DFT results

Within derived from perturbation theory for the dielectric response (r2SCAN), HfS2 (space group I41/amd) is found to have a highest principal index of refraction of 2.98 and a max. principal BEC of Hf of 6.81 e.

MoO₃·H₂O (space group No. 9) was studied in derived from perturbation theory for the dielectric response (r2SCAN), where its highest principal index of refraction equals 2.17 and its max. principal BEC of Mo equals 8.34 e.

Within derived from perturbation theory for the dielectric response (r2SCAN), TbBiTe₃ (space group No. 166) is found to have a highest principal index of refraction of 4.03 and an average Born effective charge of Bi of 5.24 e.

Within derived from perturbation theory for the dielectric response (r2SCAN), CaPdTe (space group No. 216) is found to have a highest principal index of refraction of 3.32 and an average Born effective charge of Pd of -0.29 e.

NiSi₅P₄ (space group No. 82) was studied in derived from perturbation theory for the dielectric response (r2SCAN), where its highest principal index of refraction equals 4.04 and its average Born effective charge of Ni equals -2.94 e.

Within derived from perturbation theory for the dielectric response (r2SCAN), TlAgTe (space group Pnma) is found to have a highest principal index of refraction of 4.06 and an average Born effective charge of Tl of 2.49 e.

Within derived from perturbation theory for the dielectric response (r2SCAN), ScBr₃Cl₂ (space group No. 12) is found to have a highest principal index of refraction of 2.47 and a max. principal BEC of Sc of 5.00 e.

Ba₄PtSe₃ (space group No. 221) was studied in derived from perturbation theory for the dielectric response (r2SCAN), where its highest principal index of refraction equals 2.40 and its average Born effective charge of Pt equals -2.35 e.

ordered TlIn₀.₅Ga₀.₅Te₂ (space group No. 121) was studied in derived from perturbation theory for the dielectric response (r2SCAN), where its highest principal index of refraction equals 3.49 and its average Born effective charge of Tl equals 2.50 e.

rhodium vanadate (space group No. 109) was studied in derived from perturbation theory for the dielectric response (r2SCAN), where its highest principal index of refraction equals 4.11 and its max. principal BEC of V equals 8.47 e.

Within derived from perturbation theory for the dielectric response (r2SCAN), LuNiAs (space group F-43m) is found to have a highest principal index of refraction of 4.05 and an average Born effective charge of Ni of -1.93 e.

Within derived from perturbation theory for the dielectric response (r2SCAN), ordered W₀.₅Mo₀.₅O₃ (space group No. 7) is found to have a highest principal index of refraction of 2.55 and a max. principal BEC of Mo of 9.46 e.

bismuth selenobromide (space group No. 62) was studied in derived from perturbation theory for the dielectric response (r2SCAN), where its highest principal index of refraction equals 3.25 and its average Born effective charge of Bi equals 4.97 e.

Cs2Hg3Sn2S8 (space group P-1) was studied in derived from perturbation theory for the dielectric response (r2SCAN), where its highest principal index of refraction equals 2.34 and its average Born effective charge of Sn equals 2.96 e.

Within derived from perturbation theory for the dielectric response (r2SCAN), NaTaN₂ (space group No. 166) is found to have a highest principal index of refraction of 3.11 and a max. principal BEC of Ta of 8.71 e.

Within derived from perturbation theory for the dielectric response (r2SCAN), LiPbInSe₃ (space group No. 63) is found to have a highest principal index of refraction of 3.39 and an average Born effective charge of In of 4.27 e.

Within derived from perturbation theory for the dielectric response (r2SCAN), TaO2Br (space group Cmcm) is found to have a highest principal index of refraction of 2.37 and a max. principal BEC of Ta of 9.72 e.